Calculated properties

tetragonal CsAuI₃ perovskite (I4/mmm) was studied in PBEsol, where its unit cell volume equals 794.9 Å³ and its number of atoms in the cell equals 20. Within PBEsol, PbZn₃SeSTe₂ (Cm) is found to have a unit cell volume (16 atoms) of 422.7 Å³. Hf₂TaMo₃ (P4mm) was studied in HSE06, where its cell volume V equals 106.8 Å³, its number of atoms in the cell equals 6 and its volume per atom equals 17.80 Å³. KAs (P2₁2₁2₁) was studied in r²SCAN, where its conventional cell volume (Z = 8) equals 501.1 Å³. Within PBEsol, Sr₂Sb₃AsP₂ (P1) is found to have a unit cell volume of 220.5 Å³ and a number of atoms in the cell of 8. MoRu₃ (P6₃/mmc) was studied in LDA, where its unit cell volume (8 atoms) equals 108.3 Å³. La₂IrI (P6₃/mmc) was studied in r²SCAN+rVV10, where its unit cell volume (Z = 2) equals 251.8 Å³. Ir₇Ge₃Si (P6̄m2) was studied in PBEsol (remark: doubtful: it relaxed to a cell whose proportions differ from the given one's by over 8%), where its volume of the conventional unit cell (11 atoms) equals 163.5 Å³. Within r²SCAN, Sr3(AsO4)2 (R-3m) is found to have a cell volume (hexagonal axes) of 542.5 Å³ and a number of formula units Z of 3. NbAuIn₂ (P4/mmm) was studied in LDA, where its conventional cell volume (4 atoms) equals 73.27 Å³ and its volume per atom equals 18.32 Å³. anti-ThCr2Si2-type Er₂BiO₂ was studied in r²SCAN, where its unit cell volume equals 194.6 Å³ and its number of atoms in the cell equals 10. Nb₂RuNi (P4/mmm) was studied in MS-PBEl, where its volume of the unit cell (4 atoms) equals 59.30 Å³ and its volume per atom equals 14.83 Å³. PtCu₂Ga (P4/mmm) was studied in PBEsol, where its cell volume V equals 51.89 Å³, its number of atoms in the cell equals 4 and its volume per atom equals 12.97 Å³. HfNb₃S₄O₄ (Cmmm) was studied in MACE-MPA-0 (machine-learned potential), where its volume of the conventional unit cell equals 388.7 Å³ and its number of formula units Z equals 2. Ga₄Se₃S (P3m1) was studied in PBEsol+D3, where its conventional cell volume (8 atoms) equals 183.8 Å³. Within PBEsol, L10 PtPd (P4/mmm) is found to have a conventional cell volume of 29.48 Å³ and a number of formula units Z of 1. Within r²SCAN+rVV10, Tl₂CdGeSe₄ (I4̄2m) is found to have a volume of the unit cell (16 atoms) of 430.9 Å³. Within PBE, NbV₆Ru₆B₈ (P6/m) is found to have a cell volume V of 222.2 Å³ and a number of atoms in the cell of 21. Al₄P₃As (Pmm2) was studied in GFN1-xTB (tight binding), where its cell volume (8 atoms) equals 171.5 Å³. Within r²SCAN, orthorhombic tridymite (silicon dioxide) (C222₁) is found to have a conventional cell volume of 357.7 Å³, a number of formula units Z of 8 and a volume per atom of 14.90 Å³. Co6PtNi (P4/mmm) was studied in SevenNet-0 (machine-learned potential), where its volume of the unit cell (8 atoms) equals 92.26 Å³. Within r²SCAN, La₅Cu₂Ga₅ (C2/m) is found to have a unit cell volume of 601.4 Å³ and a number of formula units Z of 2. Ba₂HfTe₄ (I4/mmm) was studied in PBEsol, where its unit cell volume (Z = 2) equals 517.4 Å³. SnSi3 (P-4m2) was studied in GFN1-xTB (tight binding), where its unit cell volume equals 96.41 Å³, its number of formula units Z equals 1 and its volume per atom equals 24.10 Å³. Within rVV10, C₈H₆N₂O₂Te₄ (P1̄) is found to have a volume of the conventional unit cell of 321.7 Å³ and a number of atoms in the cell of 22. Within PBEsol, Y₃SbSe₂ (Immm) is found to have a volume of the conventional unit cell of 299.1 Å³, a number of formula units Z of 2 and a volume per atom of 24.93 Å³. Within PBE, TaBeB (Pnma) is found to have a cell volume V (12 atoms) of 122.5 Å³ and a volume per atom of 10.21 Å³. Within PBEsol, BeAg₂I₄ (I4̄2m) is found to have a unit-cell volume (Z = 2) of 467.2 Å³. Within vdW-DF-cx, 3R-tantalum(IV) sulfide is found to have a unit cell volume (hexagonal axes, Z = 3) of 171.0 Å³. AsNbSe₂Te₂ (P6̄m2) was studied in PBE+D3(BJ), where its volume of the conventional unit cell equals 141.6 Å³ and its number of atoms in the cell equals 6. LaAuGa (P6₃/mmc) was studied in PBEsol, where its cell volume V equals 136.6 Å³ and its number of formula units Z equals 2. Within PBEsol, titanium disilicide (TiSi₂) (Immm) is found to have a unit cell volume (6 atoms) of 82.87 Å³ and a volume per atom of 13.81 Å³.